DFT results

hexagonal GeSb₄Te₇ (P3̄m1, no. 164) by optB86b-vdW -> unit cell volume (Z = 1) 379.8 Å³, volume per atom 31.65 Å³
trigonal Pb₂Si₆C₇Ge (P3m1, no. 156) by MACE-MPA-0 (machine-learned potential) -> unit cell volume (16 atoms) 217.5 Å³
YCu2Ag2Zn2 (Imm2) by DFT (LDA) -> unit cell volume 216.5 Å³, number of atoms in the cell 14
Ba₂CaCu₂HgO₆ (Hg1212) by DFT (r2SCAN) -> unit cell volume (12 atoms) 191.3 Å³